## Sr2Pt4Zn3Si (#115)
DFT (r2SCAN) results
permittivity at 633 nm (ε1): -7.5
permittivity at 633 nm (ε2): 16

## Hf2Nb2Pd (#139)
DFT (r2SCAN) results
permittivity at 633 nm (ε1): -3.6
permittivity at 633 nm (ε2): 26

## Zr4ZnSnC2 (#187)
DFT (r2SCAN) results
permittivity at 633 nm (ε1): -1.1
permittivity at 633 nm (ε2): 18

## BaNi2P4 (#70)
DFT (r2SCAN) results
permittivity at 633 nm (ε1): 7.2
permittivity at 633 nm (ε2): 13